Calculated properties

Ba3V2Se8 (space group R-3m) was studied in HSE06, where its computed smallest direct band-gap energy Eg,dir equals 1.75 eV and its computed SOC-corrected band gap equals 1.50 eV.
Within HSEsol, TiPoO4 (space group Cmc21) is found to have a computed smallest direct band-gap energy Eg,dir of 4.28 eV, a computed SOC-corrected band gap of 3.82 eV, a D_calc of 7.29 g/cm^3 and a formation energy with respect to competing phases of 37 meV per atom.
Within HSE06, Li₂O₇Si₃ (space group Pbcm) is found to have a computed smallest direct band-gap energy Eg,dir of 7.25 eV.
AgPdCl3 (space group C2/m) was studied in r2SCAN+rVV10, where its computed smallest direct band-gap energy Eg,dir equals 0.85 eV.
Within r2SCAN0, B₂LuO₆Y (space group R3̄) is found to have a computed smallest direct band-gap energy Eg,dir of 8.37 eV, a D_calc of 5.53 g/cm^3 and a formation energy with respect to competing phases of 31 meV per atom.
Ba₂Fe₃O₈ (space group P1̄) was studied in GW (G₀W₀@r2SCAN), where its computed smallest direct band-gap energy Eg,dir equals 2.12 eV, its computed SOC-corrected band gap equals 1.95 eV, its QP weight at the VBM equals 0.69 and its spectral weight of the quasiparticle peak at the CBM equals 0.67.
BiLaO₄ (space group P2₁/c) was studied in r2SCAN, where its computed smallest direct band-gap energy Eg,dir equals 1.35 eV and its computed SOC-corrected band gap equals 1.36 eV.
Within HSE06, I₂O₇Ti (space group Cmc2₁) is found to have a computed smallest direct band-gap energy Eg,dir of 3.85 eV, a computed SOC-corrected band gap of 3.76 eV and a computed lowest direct bandgap including spin-orbit interaction of 3.76 eV.
AcO₈RbS₂ (space group P1̄) was studied in HSE06, where its computed smallest direct band-gap energy Eg,dir equals 7.79 eV, its computed SOC-corrected band gap equals 7.77 eV and its computed lowest direct bandgap including spin-orbit interaction equals 7.79 eV.
Ag₅AlTe₄ (space group P1) was studied in r2SCAN+rVV10, where its computed smallest direct band-gap energy Eg,dir equals 0.62 eV.
Within HSE06, TlCu2SbS4 (space group P3121) is found to have a computed smallest direct band-gap energy Eg,dir of 1.66 eV, a computed SOC-corrected band gap of 1.62 eV, a D_calc of 5.19 g/cm^3 and a formation energy with respect to competing phases of 42 meV per atom.
Within HSE06, CaN₅OTa₃ (space group Ama2) is found to have a computed smallest direct band-gap energy Eg,dir of 2.41 eV, a computed SOC-corrected band gap of 2.14 eV, a D_calc of 9.04 g/cm^3 and a formation energy with respect to competing phases of 65 meV per atom.
Within HSE06, CoIrSb₆ (space group Pmmn) is found to have a computed smallest direct band-gap energy Eg,dir of 0.61 eV and a computed SOC-corrected band gap of 0.58 eV.
Within HSE06, GeO₈Ti₃ (space group P2/m) is found to have a computed smallest direct band-gap energy Eg,dir of 3.19 eV.
Ba₃Fe₃O₈ (space group Amm2) was studied in HSE06, where its computed smallest direct band-gap energy Eg,dir equals 0.40 eV.
Within r2SCAN, AlAs3O9 (space group Cc) is found to have a computed smallest direct band-gap energy Eg,dir of 3.69 eV.
Within HSE06, C₁₃H₁₅NO₅S (space group P1̄) is found to have a computed smallest direct band-gap energy Eg,dir of 3.50 eV and a computed SOC-corrected band gap of 3.50 eV.
Within r2SCAN+rVV10, C₆H₁₀N₄ (space group P2₁/c) is found to have a computed smallest direct band-gap energy Eg,dir of 2.91 eV.
Within HSE06, AuF₆Zr (space group P1̄) is found to have a computed smallest direct band-gap energy Eg,dir of 3.26 eV and a computed SOC-corrected band gap of 3.06 eV.
AcK₂O₄Sr (space group P2/m) was studied in HSE06, where its computed smallest direct band-gap energy Eg,dir equals 0.76 eV.
C₁₃H₂₁NO₄S (space group C2) was studied in HSE06, where its computed smallest direct band-gap energy Eg,dir equals 6.59 eV and its computed SOC-corrected band gap equals 6.54 eV.
Within HSE06, F₆LiNaRu (space group C2/c) is found to have a computed smallest direct band-gap energy Eg,dir of 2.55 eV.
K2TeS4 (space group C2/m) was studied in r2SCAN+rVV10, where its computed smallest direct band-gap energy Eg,dir equals 1.87 eV and its computed SOC-corrected band gap equals 1.79 eV.
CuNpO₈Te₂ (space group P1̄) was studied in HSE06, where its computed smallest direct band-gap energy Eg,dir equals 2.95 eV.
Within HSE06, Al₂Gd₂O₇Sr (space group I4/mmm) is found to have a computed smallest direct band-gap energy Eg,dir of 5.24 eV.
Within HSE06, Br₈Cd₂MnTl (space group P1̄) is found to have a computed smallest direct band-gap energy Eg,dir of 0.83 eV and a computed SOC-corrected band gap of 0.79 eV.
Within HSE06, CuO₈ScW₂ (space group C2/c) is found to have a computed smallest direct band-gap energy Eg,dir of 2.04 eV, a computed SOC-corrected band gap of 1.85 eV and a computed lowest direct bandgap including spin-orbit interaction of 2.01 eV.
Cs2Rh3S4 (space group Fmmm) was studied in r2SCAN+rVV10, where its computed smallest direct band-gap energy Eg,dir equals 0.54 eV.
zinc-blende InN was studied in GW (G₀W₀@HSE06), where its computed smallest direct band-gap energy Eg,dir equals 0.61 eV, its QP weight at the VBM equals 0.71 and its spectral weight of the quasiparticle peak at the CBM equals 0.76. When it is measured, the band gap is 0.61 eV (zincblende, direct).
Within r2SCAN+rVV10, F₈PdZr (space group P2₁/c) is found to have a computed smallest direct band-gap energy Eg,dir of 1.13 eV.
Within HSE06, AlO₄ScZn (space group Imma) is found to have a computed smallest direct band-gap energy Eg,dir of 5.20 eV and a computed SOC-corrected band gap of 5.19 eV.
AmCs₄O₅ (space group I4) was studied in HSE06, where its computed smallest direct band-gap energy Eg,dir equals 2.28 eV.